Computed values

Compound & Symmetry & System & Functional & Result \\
\hline
La4GeTeS2 & P2/m & - & r2SCAN+rVV10 & S 3p projected DOS at the Fermi level (states/eV per S atom) 0.048 \\
Rb3LaSm2S6 & C2/m & - & r2SCAN+rVV10 & closest Sm–S contact distance 2.83 Å; closest La–S contact distance 2.90 Å; closest Rb–S contact distance 3.30 Å \\
BaLa4Cr4TiO15 & Cmmm & - & r2SCAN+U & electron density-of-states effective mass 7.9 mₑ; Nc at 300 K 5.6e+20 cm^-3; energy separation to the next conduction band of the same spin 0.12 eV; hole effective mass mp* 6.0 mₑ; m*_DOS,h 12 mₑ; effective density of states for holes at T = 300 K 1e+21 cm^-3 \\
PrV2O6(IO3) & Pbcm & at 300 K & r2SCAN & median heat-carrier speed in the least thermally conductive direction 1.7 km s⁻¹; median heat-carrier lifetime in the least thermally conductive direction 8.6 ps \\